Ni8B2As [#12] was studied in r²SCAN, where its 3d-projected local density of states at the Fermi level per eV per nickel atom equals 0.67, its 2p-projected local density of states at the Fermi level per eV per boron atom equals 0.22, its 4s-projected local density of states at the Fermi level per eV per arsenic atom equals 0.061 and its 4p-projected local density of states at the Fermi level per eV per arsenic atom equals 0.29.
Ba4RhRe2O12 [#160] was studied in r²SCAN, where its 5d-projected local density of states at the Fermi level per eV per barium atom equals 0.081, its 4d-projected local density of states at the Fermi level per eV per rhodium atom equals 0.21, its 5d-projected local density of states at the Fermi level per eV per rhenium atom equals 1.21 and its 2p-projected local density of states at the Fermi level per eV per oxygen atom equals 0.14.
Within r²SCAN+rVV10, Y6ZnTe2 [Pnma] is found to have a 4d-projected local density of states at the Fermi level per eV per yttrium atom of 0.72, a 3d-projected local density of states at the Fermi level per eV per zinc atom of 0.018, a 5s-projected local density of states at the Fermi level per eV per tellurium atom of 0.007 and a 5p-projected local density of states at the Fermi level per eV per tellurium atom of 0.047.
Ni3Cu3Zn2 [#47] was studied in r²SCAN, where its 3d-projected local density of states at the Fermi level per eV per nickel atom equals 0.62, its 3d-projected local density of states at the Fermi level per eV per copper atom equals 0.074 and its 3d-projected local density of states at the Fermi level per eV per zinc atom equals 0.014.
Within r²SCAN, ScCo3Al2 [P-3m1] is found to have a 3d-projected local density of states at the Fermi level per eV per scandium atom of 0.21, a 3d-projected local density of states at the Fermi level per eV per cobalt atom of 0.43 and a 3p-projected local density of states at the Fermi level per eV per aluminum atom of 0.17.
Zr5NbZn4 [#123] was studied in r²SCAN, where its 4d-projected local density of states at the Fermi level per eV per zirconium atom equals 0.77, its 4d-projected local density of states at the Fermi level per eV per niobium atom equals 1.38 and its 3d-projected local density of states at the Fermi level per eV per zinc atom equals 0.012.
SrScIn4O8 [#160] was studied in r²SCAN, where its 4d-projected local density of states at the Fermi level per eV per strontium atom equals 0.053, its 3d-projected local density of states at the Fermi level per eV per scandium atom equals 0.042, its 5s-projected local density of states at the Fermi level per eV per indium atom equals 0.16, its 5p-projected local density of states at the Fermi level per eV per indium atom equals 0.053 and its 2p-projected local density of states at the Fermi level per eV per oxygen atom equals 0.068.
Sc2Pt2GeSi3 [#8] was studied in r²SCAN, where its 3d-projected local density of states at the Fermi level per eV per scandium atom equals 0.42, its 5d-projected local density of states at the Fermi level per eV per platinum atom equals 0.16, its 4s-projected local density of states at the Fermi level per eV per germanium atom equals 0.019, its 4p-projected local density of states at the Fermi level per eV per germanium atom equals 0.17 and its 3p-projected local density of states at the Fermi level per eV per silicon atom equals 0.13.
TaV2S6 [#2] was studied in r²SCAN+rVV10, where its 5d-projected local density of states at the Fermi level per eV per tantalum atom equals 0.31, its 3d-projected local density of states at the Fermi level per eV per vanadium atom equals 0.26 and its 3p-projected local density of states at the Fermi level per eV per sulfur atom equals 0.063.
Within r²SCAN, NbMnCo4 [#216] is found to have a 4d-projected local density of states at the Fermi level per eV per niobium atom of 0.84, a 3d-projected local density of states at the Fermi level per eV per manganese atom of 0.34 and a 3d-projected local density of states at the Fermi level per eV per cobalt atom of 0.82.
AcMg2Pt [Cmcm] was studied in r²SCAN, where its 6d-projected local density of states at the Fermi level per eV per actinium atom equals 0.86, its 5f-projected local density of states at the Fermi level per eV per actinium atom equals 0.18 and its 5d-projected local density of states at the Fermi level per eV per platinum atom equals 0.13.
TiFeIn5 [#123] was studied in r²SCAN, where its 3d-projected local density of states at the Fermi level per eV per titanium atom equals 1.43, its 3d-projected local density of states at the Fermi level per eV per iron atom equals 0.76, its 5s-projected local density of states at the Fermi level per eV per indium atom equals 0.035 and its 5p-projected local density of states at the Fermi level per eV per indium atom equals 0.18.
Within r²SCAN, Ca2Au4Al5 [#69] is found to have a 3d-projected local density of states at the Fermi level per eV per calcium atom of 0.26, a 5d-projected local density of states at the Fermi level per eV per gold atom of 0.064 and a 3p-projected local density of states at the Fermi level per eV per aluminum atom of 0.32.
LaTe [P63/mmc] was studied in r²SCAN+rVV10, where its 5d-projected local density of states at the Fermi level per eV per lanthanum atom equals 0.97, its 4f-projected local density of states at the Fermi level per eV per lanthanum atom equals 0.14, its 5s-projected local density of states at the Fermi level per eV per tellurium atom equals 0.003 and its 5p-projected local density of states at the Fermi level per eV per tellurium atom equals 0.047.
Y5RuPd4 [#123] was studied in r²SCAN, where its 4d-projected local density of states at the Fermi level per eV per yttrium atom equals 0.53, its 4d-projected local density of states at the Fermi level per eV per ruthenium atom equals 0.27 and its 4d-projected local density of states at the Fermi level per eV per palladium atom equals 0.14.
Within r²SCAN, Sr2AgGa [#123] is found to have a 4d-projected local density of states at the Fermi level per eV per strontium atom of 0.65, a 4d-projected local density of states at the Fermi level per eV per silver atom of 0.034, a 4s-projected local density of states at the Fermi level per eV per gallium atom of 0.029 and a 4p-projected local density of states at the Fermi level per eV per gallium atom of 0.93.